crystal  symmetry  system  functional  remark  result
AlGa3BP5  R3m  [11-20] axis strained uniaxially by -2.25%  DFT-r2SCAN  -  energy relative to the unstrained structure 4.542 meV per atom; stress along the uniaxial loading direction (positive for tension) -3.521 GPa
Er3Si5 in contact with Si(001), with W segregation  -  -  r²SCAN with HSE06 band edges  this method failed its lab check; 4f levels left out  n-type SBH 0.32 eV; p-type SBH 0.80 eV
Sr2BiF2  I4/mmm  -  DFT-r2SCAN  -  density of states at the Fermi energy 0.14 per eV per atom
Cd2K3RbH8  P-3m1  -  DFT-r2SCAN  -  r2SCAN band gap without spin-orbit coupling 3.54 eV
Ac3SbP2  Immm  -  r²SCAN+rVV10  -  E_form -1.62 eV atom⁻¹
niobium arsenide (NbAs)  P63/mmc  -  DFT-r2SCAN  -  imaginary part of the interband dielectric function at 3 eV 15; imaginary part of the interband dielectric function at 5 eV 12
ZnBa3O4  R-3c  -  DFT-r2SCAN  -  C11 138 GPa; C12 59.5 GPa; C13 51.8 GPa; C33 104 GPa; C44 33.0 GPa; C14 10.6 GPa
CrB-type scandium monosilicide  -  -  DFT-r2SCAN  without LO-TO splitting  highest Γ-point phonon frequency 394 cm-1